Computed values

With MACE-MPA-0 (machine-learned potential), we obtain for Sc$_6$Pt$_4$AlGa intermetallic (space group C2/m) a unit cell volume of 458.1 Å³, a number of formula units Z of 2 and a volume per atom of 19.09 Å³.